We ran r²SCAN on Ca$_2$NiCoN$_2$ (space group Pmmm) and found that its computed minimum direct band gap is 0.22 eV. When Cu$_2$UO$_2$(PO$_4$)$_2$ (space group C2/m) is calculated with r2SCAN+U, the paramagnetic Curie–Weiss temperature is -25 K. We ran r2SCAN with hybrid band edges on a-Sc$_{0.9}$Ta$_{0.1}$O$_{1.6}$ deposited on 4H-SiC (remark: a learned potential made the glass; this method failed a lab check: barrier for electrons) and found that its electron tunneling barrier is 0.425 eV. We ran r²SCAN on Nb$_{12}$Rh$_3$Ir (space group Pmmm) and found that its DOS at E$_F$ with SOC is 0.56 per eV per atom and its E$_{coh}$ with spin-orbit coupling is 6.51 eV/atom. We ran r²SCAN on LiCuGa$_2$Se$_4$ (space group I$\bar{4}$2m) (+1% uniaxial strain along [100], other dimensions held) and found that its min. optical phonon freq. at Γ (imag. as negative) is 71.45 cm^-1. When BaSrCdBr$_6$ (space group Imm2) is calculated with vdW-DF2, the E$_f$ is -2.1 eV/atom. We ran r²SCAN on SrLa2Sn2 (space group P4/mbm) and found that its partial DOS of Sr 4d states at E$_F$ per eV and Sr atom is 0.29, its partial DOS of La 5d states at E$_F$ per eV and La atom is 0.39, its partial DOS of La 4f states at E$_F$ per eV and La atom is 0.054, its partial DOS of Sn 5s states at E$_F$ per eV and Sn atom is 0.002 and its partial DOS of Sn 5p states at E$_F$ per eV and Sn atom is 0.23. When Ba$_6$Au$_2$Al (space group Fmmm) is calculated with r2SCAN+rVV10, the average Bader charge of Ba is 0.81 e, the average Bader charge of Au is -1.67 e and the average Bader charge of Al is -1.54 e. We ran PET-OMAD-S (machine-learned potential) on AgRhSe2 (space group R-3m) and found that its bulk modulus is 83 GPa. When KGa(CN$_2$)$_2$ (space group I4/mcm) is calculated with r²SCAN, the mass density is 2.56 g/cc, the ΔE vs. competing phases is 52 meV per atom and the cohesive energy per atom is 5.05 eV/atom. When Sc$_3$Ru (space group Cmcm) is calculated with r²SCAN, the average Bader charge of Sc is 1.06 e and the average Bader charge of Ru is -3.19 e. We ran r2SCAN with HSE06 band edges on a substitutional Cl impurity at the O site (Cl$_{O}$) in Bi$_2$GeO$_5$ (space group Cmc2$_1$) (site 8b at 0.1 0.17 0.41, in the growth that favours it most) and found that its ΔH$_f$ (E$_F$ = E$_{VBM}$ + E$_g$/2) is 1.78 eV. When Hg$_2$Cd$_2$ZnTe$_5$ (space group I$\bar{4}$m2) is calculated with HSE06 + SOC, the thermoelectric power of the undoped crystal parallel to the a axis at room temperature is -744 μV K⁻¹, the thermoelectric power of the undoped crystal parallel to the a axis at 600 K is -379 μV K⁻¹, the thermoelectric power of the undoped crystal parallel to the a axis at 900 K is -247 μV K⁻¹, the c-axis Seebeck coefficient α$_c$ (undoped, T = 300 K) is -815 μV K⁻¹, the c-axis Seebeck coefficient α$_c$ (undoped, T = 600 K) is -436 μV K⁻¹ and the c-axis Seebeck coefficient α$_c$ (undoped, T = 900 K) is -316 μV K⁻¹. When amorphous Si$_{0.06}$As$_{0.27}$Te$_{0.49}$S$_{0.18}$ is calculated with r2SCAN+rVV10 (remark: a learned potential made the glass), the ρ is 4.76 g/cc. When JDF-L1 (Na$_2$TiSi$_4$O$_{11}$·2H$_2$O) is calculated with r²SCAN, the computed E$_g$ is 4.8 eV. When the 99Ru Mössbauer spectrum of TaRuSi (space group Ima2) is calculated with r²SCAN, the average isomer shift relative to Ru metal is -0.22 mm/s.